formula & space group & theory & largest sphere-integrated spin magnetic moment (4f moments omitted) [μ_B] \\
\hline
Ba$_{2}$Pr$_{2}$Co$_{4}$O$_{11}$ & P2/m & r²SCAN+U & 2.61 \\